First-principles data

compound & symmetry & functional & mean Ba Bader volume [Å³] & mean Re Bader volume [Å³] & mean B Bader volume [Å³] & mean O Bader volume [Å³] \\
\hline
Ba4Re2O9(BO3) & Cm & DFT-r2SCAN & 22.4 & 9.6 & 1.6 & 13.6 \\